Within rev-vdW-DF2, ZrMoS2Te2 [P3m1] is found to have a volume of the conventional unit cell (Z = 1) of 145.6 Å³. Within PBEsol, SrCaNCl [P-3m1] is found to have a cell volume (8 atoms) of 163.1 Å³ and a volume per atom of 20.39 Å³. Within r²SCAN+rVV10, LiBi2VO6 [Cc] is found to have a cell volume V (40 atoms) of 574.4 Å³. Within PET-OMat-S (machine-learned potential), Mn4Ir3RhSi4 [Pm] is found to have a volume of the conventional unit cell of 167.5 Å³ and a number of formula units Z of 1. Within PET-OMAD-S (machine-learned potential), Ba8Sr6Ir [R-3] is found to have a unit-cell volume (hexagonal axes) of 2411 Å³ and a number of atoms in the cell of 45. Sr3Zr2O7 [I4/mmm] was studied in r²SCANh, where its cell volume V equals 356.6 Å³ and its number of formula units Z equals 2. BaCdSeSO8 [P1] was studied in r²SCAN, where its unit cell volume (12 atoms) equals 169.4 Å³ and its volume per atom equals 14.12 Å³. Within PBE, Li2PTaO6 [R3] is found to have a unit cell volume (hexagonal axes) of 299.4 Å³, a number of atoms in the cell of 30 and a volume per atom of 9.979 Å³. Ba4CuZn3Si19 [R3c] was studied in r²SCAN, where its unit cell volume (hexagonal axes, Z = 6) equals 3370 Å³. Within rev-vdW-DF2, (NF4)(HF2) [I-4m2] is found to have a unit-cell volume (Z = 2) of 211.5 Å³ and a volume per atom of 13.22 Å³. Within SevenNet-l3i5 (machine-learned potential), tetrapalladium sulfide [P-421c] is found to have a unit cell volume of 153.3 Å³, a number of formula units Z of 2 and a volume per atom of 15.33 Å³. Within r²SCAN+D3(BJ), C6H8N2Se2 [P21/c] is found to have a volume of the conventional unit cell (36 atoms) of 407.2 Å³. In2GaAlO6 [Cm] was studied in MACE-MPA-0 (machine-learned potential), where its unit cell volume equals 250.5 Å³, its number of formula units Z equals 2 and its volume per atom equals 12.52 Å³. Within r²SCAN+D3(BJ), zincblende cadmium selenide is found to have a cell volume V of 227.0 Å³, a number of formula units Z of 4 and a volume per atom of 28.38 Å³. Ba2SrAs2 [P-3m1] was studied in AM05, where its unit cell volume equals 179.3 Å³ and its number of formula units Z equals 1. Ni2V2Si3Ge [P4mm] was studied in AM05, where its unit cell volume equals 96.46 Å³ and its number of formula units Z equals 1. Within r²SCAN+rVV10, Th2Cu2Sn [P4/mbm] is found to have a unit-cell volume (Z = 2) of 224.4 Å³. Within PBEsol, Ga3PAs2 [P63mc] is found to have a volume of the conventional unit cell of 261.1 Å³ and a number of atoms in the cell of 12. Zr3Rh3In [Cmcm] was studied in r²SCAN, where its volume of the unit cell equals 526.4 Å³ and its number of formula units Z equals 4. ellisite (Tl3AsS3) was studied in PET-MAD-S 1.6 (machine-learned potential), where its unit cell volume (hexagonal axes) equals 584.0 Å³ and its number of atoms in the cell equals 21. YSc2AlN4 [Cmme] was studied in PET-OMAD-S (machine-learned potential), where its cell volume equals 365.5 Å³, its number of atoms in the cell equals 32 and its volume per atom equals 11.42 Å³. SrCaAu3Ag [C2] was studied in PET-OMat-S (machine-learned potential), where its volume of the conventional unit cell (Z = 4) equals 594.7 Å³. Within r²SCAN+rVV10, ordered Cs2RbSb0.5As0.5 [P-6m2] is found to have a volume of the unit cell of 385.8 Å³ and a number of atoms in the cell of 8. LaCoSi [P4/nmm] was studied in r²SCAN, where its cell volume equals 121.4 Å³, its number of atoms in the cell equals 6 and its volume per atom equals 20.24 Å³.